{"compound": "CuMgLa", "space_group": "P-62m", "method": "DFT (r2SCAN)", "orbital-resolved DOS at E_F for La 5d (eV⁻¹ per La atom)": 1.50, "orbital-resolved DOS at E_F for La 4f (eV⁻¹ per La atom)": 0.18, "orbital-resolved DOS at E_F for Cu 3d (eV⁻¹ per Cu atom)": 0.075}
{"compound": "Sr2Pt2GaSn3", "space_group": "Cm", "method": "DFT (r2SCAN)", "orbital-resolved DOS at E_F for Sr 4d (eV⁻¹ per Sr atom)": 0.29, "orbital-resolved DOS at E_F for Pt 5d (eV⁻¹ per Pt atom)": 0.21, "orbital-resolved DOS at E_F for Ga 4s (eV⁻¹ per Ga atom)": 0.087, "orbital-resolved DOS at E_F for Ga 4p (eV⁻¹ per Ga atom)": 0.33, "orbital-resolved DOS at E_F for Sn 5s (eV⁻¹ per Sn atom)": 0.066, "orbital-resolved DOS at E_F for Sn 5p (eV⁻¹ per Sn atom)": 0.34}
{"compound": "Pt2FeAl", "space_group": "P4/mmm", "method": "DFT (r2SCAN)", "orbital-resolved DOS at E_F for Pt 5d (eV⁻¹ per Pt atom)": 0.14, "orbital-resolved DOS at E_F for Fe 3d (eV⁻¹ per Fe atom)": 0.71, "orbital-resolved DOS at E_F for Al 3p (eV⁻¹ per Al atom)": 0.14}
{"compound": "PdRhGe2", "space_group": "P2_1/m", "method": "DFT (r2SCAN)", "orbital-resolved DOS at E_F for Rh 4d (eV⁻¹ per Rh atom)": 0.44, "orbital-resolved DOS at E_F for Pd 4d (eV⁻¹ per Pd atom)": 0.27, "orbital-resolved DOS at E_F for Ge 4s (eV⁻¹ per Ge atom)": 0.046, "orbital-resolved DOS at E_F for Ge 4p (eV⁻¹ per Ge atom)": 0.23}